Calculated properties

| Crystal | Space group | Functional | Result |
|---|---|---|---|
| Rb2ZnSbH | P21/m | r²SCAN+rVV10 | occupation n_5p per Sb atom 4.7; band center ε_5p − E_VBM of occupied Sb states -0.83 eV; occupation n_1s per H atom 1.6; band center ε_1s − E_VBM of occupied H states -3.54 eV |
| LaNiAl₂ | Cmcm, orthorhombic | r2SCAN meta-GGA | occupation n_3p per Al atom 2.2; centre of gravity of the occupied Al 3p states with respect to the Fermi energy -2.68 eV |
| C8H5BrN2S | P-1 | r²SCAN+rVV10 | occupation n_3p per S atom 3.8; band center ε_3p − E_VBM of occupied S states -3.70 eV; occupation n_4p per Br atom 4.9; band center ε_4p − E_VBM of occupied Br states -2.68 eV |
| ZnGaSn | I4mm, tetragonal | r2SCAN meta-GGA | occupation n_5s per Sn atom 1.6; centre of gravity of the occupied Sn 5s states with respect to the Fermi energy -6.68 eV; occupation n_5p per Sn atom 2.6; centre of gravity of the occupied Sn 5p states with respect to the Fermi energy -3.71 eV |